Computed values

According to DFT-r2SCAN, monoclinic Nb6CS2 [P2_1/c] has an energy above hull of 111 meV/atom, a cohesive energy of 6.41 eV/atom, a states at Fermi level of 0.47 per eV per atom, an unenhanced Sommerfeld coefficient of 10.08 mJ/(mol K²) and a density of 7.63 g/cm³. At the DFT-r2SCAN level, monoclinic Y2Ni2Ir [C2/c] shows an energy above hull of 38 meV/atom, a cohesive energy of 5.48 eV/atom, a states at Fermi level of 0.62 per eV per atom, an unenhanced Sommerfeld coefficient of 7.25 mJ/(mol K²), a density of 9.06 g/cm³ and a formation energy with spin-orbit coupling of -0.549 eV/atom. According to DFT-r2SCAN, CrNi8Ir2 [C2/m] has an energy above hull of 94 meV/atom, a cohesive energy of 4.97 eV/atom, a states at Fermi level of 1.09 per eV per atom, an unenhanced Sommerfeld coefficient of 28.4 mJ/(mol K²), a density of 11.93 g/cm³ and a formation energy with spin-orbit coupling of 0.021 eV/atom. At the DFT-r2SCAN level, SrCaPt2Zn [Imm2] shows an energy above hull of 11 meV/atom, a cohesive energy of 4.23 eV/atom, a states at Fermi level of 0.43 per eV per atom, an unenhanced Sommerfeld coefficient of 5.05 mJ/(mol K²), a density of 8.75 g/cm³ and a formation energy with spin-orbit coupling of -0.852 eV/atom.